Computed values

Within PBEsol+U+V (U and V by linear response), Mn₃WO₆ (space group No. 148) (element: Mn) is found to have a highest PBEsol+U+V on-site magnetic moment of 4.16 μ_B.